Simulation summary

We ran r2SCAN+rVV10 with HSE06 band edges on Fm-3m Ag(110) on R-3c RhF3(10-14) (remark: this method failed a lab check: a barrier's change between two metals on one substrate) and found that its electron barrier is 1.68 eV and its hole barrier is 1.52 eV. When a hexagonal LaGa2 (10-11)/chalcopyrite CuAlTe2 (110) stack is calculated with r2SCAN+rVV10 with HSE06 band edges (remark: this method failed a lab check: a barrier's change between two metals on one substrate), the electron barrier is 1.58 eV and the hole barrier is 0.534 eV. When the Hf (10-10)/ML PtS2 junction is calculated with r2SCAN+rVV10 with HSE06 band edges (remark: the sheet didn't stay whole; this method failed a lab check: a barrier's change between two contacts, against spectra), the electron barrier is 2.179 eV and the hole barrier is 0.471 eV. We ran r2SCAN+rVV10 with HSE06 band edges on a hexagonal Mg (0001)/hexagonal CaIn2P2 (10-10) stack, coincidence cell 2 (remark: this method failed a lab check: a barrier's change between two metals on one substrate) and found that its electron barrier is 1.41 eV and its hole barrier is -0.273 eV.